Calculated properties

compound  space group  method  result
ScLa2Y  #119  r2SCAN  volume of the conventional unit cell (8 atoms) 263.6 Å³
orthorhombic MnCoSi  #62  r2SCAN  volume of the conventional unit cell (12 atoms) 144.1 Å³; volume per atom 12.01 Å³
Cu4CoIn3Te8  #81  revTPSS  volume of the conventional unit cell 457.1 Å³; number of formula units Z 1
TiTaMoRh  F-43m  r2SCAN  volume of the conventional unit cell 249.9 Å³; number of formula units Z 4